Crystal  Symmetry  System  Theory  Calculated electronic band gap of the surface [eV]
rubidium gold uranium selenide (RbAuUSe<sub>3</sub>)  No. 63  (010) facet, outermost layer a half-occupied layer of Rb, subsurface 2 Se  r2SCAN+rVV10  0.38
BaSi<sub>7</sub>N<sub>10</sub>  No. 7  (010) facet, outermost layer N, subsurface Ba, 2 Si and 2 N  r2SCAN  2.68
Ti2O(PO4)2  P-1  (010) surface, ending in half a plane of O over P  r2SCAN  2.43